At the r2SCAN level, a (110) slab of ZrAs₂ (zirconium diarsenide) (space group P4/nmm) shows a WF of 4.58 eV.